Computed values

We ran r2SCAN+rVV10 on monoclinic MgSnSb (space group Cm, No. 8) and found that its energy above the hull (EAH) is 77 meV/atom, its E_coh per atom is 2.89 eV per atom, its Fermi-level density of states is 0.03 per eV per atom, its bare linear specific-heat coefficient γb is 0.24 mJ/(mol K²), its ρ is 4.59 g/cm^3 and its formation enthalpy with spin-orbit coupling is -0.200 eV per atom. When Sc2Ru4GaSn (space group P4/mmm) is calculated with PBEsol+DMFT, the electronic heat capacity coefficient is 24.672 mJ/(mol K²). When hexagonal TiNbCP (space group P6₃mc, No. 186) is calculated with r2SCAN meta-GGA, the energy above the hull (EAH) is 0.0 meV/atom, the E_coh per atom is 6.58 eV per atom, the Fermi-level density of states is 0.20 per eV per atom, the bare linear specific-heat coefficient γb is 1.88 mJ/(mol K²) and the ρ is 5.83 g/cm^3. We ran r2SCAN meta-GGA on monoclinic Y₂IrZn (space group P2₁/m, No. 11) and found that its energy above the hull (EAH) is 9 meV/atom, its E_coh per atom is 4.90 eV per atom, its Fermi-level density of states is 0.73 per eV per atom, its bare linear specific-heat coefficient γb is 6.92 mJ/(mol K²), its ρ is 8.12 g/cm^3 and its formation enthalpy with spin-orbit coupling is -0.688 eV per atom. We ran r2SCAN meta-GGA on tetragonal V₂Pd₉Pt (space group P4/mmm, No. 123) and found that its energy above the hull (EAH) is 40 meV/atom, its E_coh per atom is 4.54 eV per atom, its Fermi-level density of states is 0.90 per eV per atom, its bare linear specific-heat coefficient γb is 25.4 mJ/(mol K²), its ρ is 11.83 g/cm^3 and its formation enthalpy with spin-orbit coupling is -0.212 eV per atom. We ran r2SCAN meta-GGA on rhombohedral Sc₄RhIr₂ (space group R-3m, No. 166) and found that its energy above the hull (EAH) is 6 meV/atom, its E_coh per atom is 6.11 eV per atom, its Fermi-level density of states is 0.58 per eV per atom, its bare linear specific-heat coefficient γb is 9.59 mJ/(mol K²), its ρ is 8.52 g/cm^3 and its formation enthalpy with spin-orbit coupling is -0.984 eV per atom. We ran PBEsol+DMFT on B2 TiRu and found that its electronic heat capacity coefficient is 1.314 mJ/(mol K²). We ran r2SCAN, harmonic on cubic Ti₃Zn₃O (space group Fd-3m, No. 227) and found that its phonon entropy at 298 K calculated with r2SCAN is 184.1 J/(mol K), its highest q = 0 phonon frequency from the analytic part of the r2SCAN dynamical matrix is 497 1/cm, its r2SCAN imaginary soft-mode frequency (most negative value, 0 if none) is 0 1/cm, its lowest zone-center optical phonon frequency from r2SCAN (imaginary modes shown as negative) is 89 1/cm, its mean vibrational frequency from the r²SCAN functional is 232 1/cm and its zero-point energy EZP from r2SCAN phonons is 43.2 meV/atom. We ran r2SCAN meta-GGA on HfNiSb (space group P-6m2) and found that its energy above the hull (EAH) is 217 meV/atom, its E_coh per atom is 4.95 eV per atom, its Fermi-level density of states is 0.68 per eV per atom, its bare linear specific-heat coefficient γb is 4.83 mJ/(mol K²), its ρ is 10.92 g/cm^3 and its formation enthalpy with spin-orbit coupling is -0.427 eV per atom. We ran r2SCAN meta-GGA on antiperovskite Y₃SnC and found that its isochoric molar heat capacity at 50 K is 39.5 J/(mol K), its isochoric molar heat capacity at 100 K is 76.0 J/(mol K), its isochoric molar heat capacity at 200 K is 103.5 J/(mol K), its isochoric molar heat capacity at 298 K is 113.5 J/(mol K), its isochoric molar heat capacity at 600 K is 121.5 J/(mol K) and its isochoric molar heat capacity at 1000 K is 123.5 J/(mol K). We ran r2SCAN meta-GGA on LaPdGa2Si (space group Imm2) and found that its energy above the hull (EAH) is 16 meV/atom, its E_coh per atom is 4.45 eV per atom, its Fermi-level density of states is 0.24 per eV per atom, its bare linear specific-heat coefficient γb is 2.90 mJ/(mol K²) and its ρ is 7.22 g/cm^3. When hexagonal Pd₆Al₂P (space group P-62m, No. 189) is calculated with r2SCAN meta-GGA, the energy above the hull (EAH) is 6 meV/atom, the E_coh per atom is 4.64 eV per atom, the Fermi-level density of states is 0.32 per eV per atom, the bare linear specific-heat coefficient γb is 6.75 mJ/(mol K²) and the ρ is 9.27 g/cm^3. We ran r2SCAN meta-GGA on Ca2Ni2Al (space group C2/c) and found that its energy above the hull (EAH) is 35 meV/atom, its E_coh per atom is 3.70 eV per atom, its Fermi-level density of states is 0.45 per eV per atom, its bare linear specific-heat coefficient γb is 5.25 mJ/(mol K²) and its ρ is 3.83 g/cm^3. We ran r2SCAN meta-GGA on bulk Pd₂Ga and found that its (V_compound − V_elements)/V_elements is -10.7 %, its enthalpy of formation is -189.3 kJ/mol and its E(compound) − E(competing phases) is -10.2 kJ/mol. We ran PBEsol+DMFT on orthorhombic SrTi₂N₃ (space group Immm, No. 71) and found that its electronic heat capacity coefficient is 7.326 mJ/(mol K²). We ran PBEsol+DMFT on monoclinic NiTlSe (space group C2/m, No. 12) (on the lattice of PtTlSe) and found that its electronic heat capacity coefficient is 3.288 mJ/(mol K²).